## BaGeBr₄ (space group P4/nmm, tetragonal)
rev-vdW-DF2 results
cell volume V: 379.1 Å³
number of atoms in the cell: 12

## Mn₂InAsTe (space group I4mm, tetragonal)
r2SCAN+rVV10 results
unit cell volume: 251.8 Å³
number of atoms in the cell: 10
volume per atom: 25.18 Å³

## CdZn₃Se₄ (space group P4̄m2, tetragonal)
PBEsol+U results
unit cell volume: 187.5 Å³
number of atoms in the cell: 8

## MoTeI (space group F4̄3m, cubic)
rev-vdW-DF2 results
unit-cell volume (Z = 16): 1288 Å³
volume per atom: 26.84 Å³

## MnSb₂S₄ (space group Ibam, orthorhombic)
r2SCAN+rVV10 results
unit cell volume: 737.5 Å³
number of formula units Z: 4

## Be₂BPN₄ (space group I4̄2m, tetragonal)
DFT (r2SCAN) results
unit cell volume: 114.9 Å³
number of atoms in the cell: 16

## Rb3Co4O8 (space group P-4)
r2SCAN+U results
unit-cell volume (Z = 1): 258.8 Å³

## Cu₃N (space group Pm3̄m, cubic)
hybrid DFT (HSE06) results
cell volume (4 atoms): 55.65 Å³